Within r2SCAN meta-GGA, CoSn8 [#189] is found to have an ε2 at 3 eV excluding the intraband (Drude) term of 15 and an ε2 at 5 eV excluding the intraband (Drude) term of 4.4.